Simulation summary

Calculations on Yb3NdS6 (P21/m) with r2SCAN+rVV10 yield a plasma frequency of 0.66 eV, a rms Fermi velocity of 0.82 ×10⁵ m/s, a resistivity times mean free path of 127 ×10⁻¹⁶ Ω m², a lowest plasma frequency of 0.46 eV, a highest plasma frequency of 0.77 eV and a resistivity times mean free path along best axis of 81.5 ×10⁻¹⁶ Ω m².
Calculations on CuZnPu2O8 (Cmmm) with r2SCAN+U yield a field gradient Vzz (Cu) of 12.4 ×10²¹ V/m², a field gradient's asymmetry (Cu) of 0.35, a quadrupole coupling size (Cu) of 66.0 MHz, a highest NQR line (Cu) of 33.7 MHz, a field gradient Vzz (Zn) of -12.6 ×10²¹ V/m² and a field gradient's asymmetry (Zn) of 0.15.